When orthorhombic RbBiHf₂O₆ (space group Amm2) is calculated with HSEsol, the net moment per formula unit is 0.00 μB.